We ran DFT-HSE06 on B3AsP2 [#9] and found that its theoretical minimum direct band gap is 2.62 eV and its theoretical band gap with SOC is 1.85 eV.
We ran DFT-r2SCAN on Li3Ta8Co8Ga3Sn5 [#160] and found that its formation energy is -0.25 eV atom⁻¹.
When Ti2PtAuIn2 [#187] is calculated with DFT-r2SCAN, the formation energy is -0.49 eV atom⁻¹.
We ran DFT-r2SCAN on ScPtZn11 [#12] and found that its density of states at the Fermi level with spin-orbit coupling is 0.34 per eV per atom and its SOC-corrected cohesive energy is 2.21 eV atom⁻¹.
When interstitial H in TiS3 [P21/m] (in the growth that favours it most) is calculated with r²SCAN+rVV10 with HSE06 band edges, the E_f(q = +1, E_F = E_VBM) is 0.82 eV and the E_f(q = 0, E_F = E_VBM) is 1.82 eV.
When C27H20Br2O3 [#1] is calculated with r²SCAN+SOC, the r²SCAN bandgap including SOC is 2.80 eV.
When ZrTa2C [Cmmm] (+2% biaxial strain in the (001) plane, other dimensions held) is calculated with optPBE-vdW, the mean density of states in a window of roughly ±0.2 eV centred on E_F is 0.606 states/eV per atom, the mean Fermi speed is 3.326 10⁵ m/s, the strain-induced change in total energy is 17.77 meV/atom and the average in-plane stress (tensile positive) is 8.252 GPa.
We ran r²SCAN+rVV10 with HSE06 band edges on a ZnSe(100)/BaZnF4(010) heterostructure and found that its valence band step from BaZnF4 to ZnSe is 4.21 eV and its conduction band step from BaZnF4 to ZnSe is -0.615 eV.
We ran DFT-r2SCAN on La5Cu4As4O4Cl2 [#139] and found that its partial DOS of La 5d states at E_F per eV and La atom is 0.052, its partial DOS of La 4f states at E_F per eV and La atom is 0.037, its partial DOS of Cu 3d states at E_F per eV and Cu atom is 0.15, its partial DOS of As 4s states at E_F per eV and As atom is 0.011, its partial DOS of As 4p states at E_F per eV and As atom is 0.40 and its partial DOS of O 2p states at E_F per eV and O atom is 0.011.
We ran DFT (LDA) on TaMnNiRh [#119] and found that its mean density of states in a window of roughly ±0.4 eV centred on E_F is 0.909 states/eV per atom and its maximum spin magnetic moment on a single atom is 1.974 Bohr magnetons.
When Ba2OBr2 [Ibam] is calculated with r²SCAN+rVV10, the elastic stiffness constant C44 is 5.5 GPa, the elastic stiffness constant C55 is 16.1 GPa and the elastic stiffness constant C66 is 8.7 GPa.
We ran r²SCAN+rVV10 on GeSb6S10 [#166] (+3% biaxial strain in the (0001) plane) and found that its unit-cell parameter a is 3.993 angstrom, its lattice parameter c is 90.28 angstrom, its ρ is 4.490 g/cm3, its mean nearest-neighbour distance is 2.721 angstrom, its shortest Ge–neighbor distance in the first coordination shell is 2.742 angstrom and its longest center-to-vertex distance in the Ge coordination polyhedron is 2.742 angstrom.
We ran r²SCAN+rVV10 on C6H4BF3N2Se [P-1] and found that its elastic stiffness constant C44 is 6.3 GPa, its elastic stiffness constant C55 is 11.9 GPa, its elastic stiffness constant C66 is 9.7 GPa, its elastic stiffness constant C14 is -0.5 GPa, its elastic stiffness constant C15 is 3.1 GPa and its elastic stiffness constant C16 is 7.0 GPa.
We ran r²SCAN+rVV10 on Pt(100) on an Ag2BaS2(10-11) substrate, coincidence cell 2 and found that its closest atomic contact across the interface is 2.28 angstrom and its interface dipole Δ is 2.56 eV.
When ordered Hg0.75Cd0.25S [#121] is calculated with r²SCAN+rVV10, the relative change in cell parameter a (%) for a relative volume change of 1% is 0.34 and the percentage lattice strain Δc/c at 1% volume dilatation is 0.33.
We ran DFT-r2SCAN on Ag9Ge2O8I [#12] and found that its G-modulus is 10.9 GPa, its modulus of elasticity in tension is 31.1 GPa, its lateral contraction ratio ν is 0.43, its ρ is 6.86 g/cm3, its B is 66.8 GPa and its Ranganathan–Ostoja-Starzewski anisotropy index is 0.87.